Sc2PtAl3 (P63/mmc) was studied in DFT (r2SCAN), where its intraband plasma frequency equals 2.77 eV, its root-mean-square Fermi velocity equals 2.89 ×10⁵ m/s, its ρ_0λ product equals 20.1 ×10⁻¹⁶ Ω m², its minimum plasma energy ħω_p equals 2.21 eV, its plasma frequency along the direction where it is highest equals 3.65 eV and its figure of merit ρλ along the optimal transport axis equals 11.7 ×10⁻¹⁶ Ω m².

Within DFT (r2SCAN), Cs3OsF7 (cesium osmium fluoride) (P4/mbm) is found to have an electron effective mass in the ab plane of 42 m₀ and an electron m* (∥ c) of 9.4 m₀.